Calculated properties

- LaNbO$_4$ in I4$_1$/a, tetragonal: r2SCAN unit cell volume (Z = 4) 339.8 Å³
- AuBaTe$_3$Y in Cmcm, orthorhombic: HSE06 unit cell volume 768.6 Å³, number of formula units Z 4
- GaLiS$_2$ in I$\bar{4}$2d, tetragonal: HSEsol unit cell volume 311.4 Å³, number of atoms in the cell 16
- Si$_2$Zr$_3$ in P4/mbm, tetragonal: r2SCAN unit cell volume 187.3 Å³, number of atoms in the cell 10, volume per atom 18.73 Å³
- Cd$_6$S$_5$Se in Cm, monoclinic: r2SCAN unit cell volume 624.3 Å³, number of formula units Z 2
- AuCrMg$_2$ in C2/m, monoclinic: r2SCAN unit cell volume 306.2 Å³, number of formula units Z 4, volume per atom 19.14 Å³
- CrV$_{10}$ in C2/m, monoclinic: HSE06 (remark: doubtful: it relaxed to a cell whose proportions differ from the given one's by over 8%) unit cell volume (Z = 2) 283.4 Å³
- Li2OsO5 in R32: r²SCAN+rVV10 unit cell volume (hexagonal axes, 24 atoms) 332.2 Å³, volume per atom 13.84 Å³
- Si in C2/m, monoclinic: LDA unit cell volume 325.0 Å³, number of atoms in the cell 16, volume per atom 20.32 Å³
- CoMg$_2$O$_8$Ta$_2$ in C2/c, monoclinic: r2SCAN unit cell volume 574.1 Å³, number of atoms in the cell 52
- PtTiW$_2$ in Ama2, orthorhombic: optB88-vdW unit cell volume (Z = 4) 255.0 Å³
- Cd$_3$MgO$_6$Zn$_2$ in P3m1, trigonal: PBE unit cell volume 350.7 Å³, number of atoms in the cell 24, volume per atom 14.61 Å³